Simulation summary

Sr$_3$Pd$_4$Ga$_4$ (space group I$\bar{4}$3m, #217) by r2SCAN → formation energy -0.7 eV per atom
ordered BaPt$_3$Ga$_{0.5}$Al$_{0.5}$ (space group R$\bar{3}$m, #166) by r2SCAN → formation energy -0.8 eV per atom
Li10Au3Zn4GaAl2As10 (space group C222) by HSE06 → formation energy -0.6 eV per atom
Sc$_3$Hf$_6$Co$_8$ (space group P2/m, #10) by r2SCAN → formation energy -0.3 eV per atom
La4Ru2Zn (space group R-3m) by r2SCAN → formation energy -0.3 eV per atom
Sr3La4O9 (space group Cc) by HSE06 → formation energy -3.2 eV per atom
Zr$_2$Fe$_3$Cu (space group P6$_3$/mmc, #194) by r2SCAN → formation energy -0.1 eV per atom
CsCuZrSe$_3$ (space group Cmcm, #63) by r2SCAN → formation energy -1.3 eV per atom
β-pyrochlore KOs$_2$O$_6$ by LDA → formation energy -1.5 eV per atom
Ba$_2$CaTe$_3$ (space group P$\bar{3}$m1, #164) by PBEsol → formation energy -1.7 eV per atom
KHS$_2$O$_7$ (space group P2$_1$/c, #14) by r2SCAN → formation energy -1.5 eV per atom
Na$_3$LiCuTeO$_6$ (space group C2, #5) by r2SCAN → formation energy -1.6 eV per atom
NbRu$_4$Al$_3$ (space group Cmmm, #65) by r2SCAN → formation energy -0.7 eV per atom
LiIn$_2$NpCl$_6$ (space group C2/m, #12) by r²SCAN+U → formation energy -1.7 eV per atom
NaH$_2$ICl$_8$ (space group C2/m, #12) by r²SCAN+rVV10 → formation energy -0.7 eV per atom
ordered Hg$_{0.125}$Cd$_{0.875}$S$_{0.75}$Se$_{0.25}$ (space group P3m1, #156) by PBEsol+D3(BJ) → formation energy -0.6 eV per atom
MnZn$_3$Pt$_{12}$ (space group Im$\bar{3}$m, #229) by PBEsol → formation energy -0.3 eV per atom
Nb3Pd (space group Cmmm) by PET-OMat-S (machine-learned potential) → formation energy -0.2 eV per atom
Ni2Ag2Sn3 (space group Amm2) by PET-OMat-S (machine-learned potential) → formation energy 0.1 eV per atom
TlAlSiO4 (space group R3c) by r2SCAN → formation energy -2.7 eV per atom
Ag$_5$TeO$_4$ (space group C2/m, #12) by r2SCAN → formation energy -0.4 eV per atom
Ta$_2$Nb$_2$VN$_5$ (space group P3m1, #156) by HSE06 (remark: doubtful: it includes the strain energy of another functional's geometry) → formation energy -1.3 eV per atom
HfPtSi (space group F-43m) by LDA → formation energy -1.0 eV per atom
NdCoGe$_2$ (space group Cmcm, #63) by r2SCAN → formation energy -0.6 eV per atom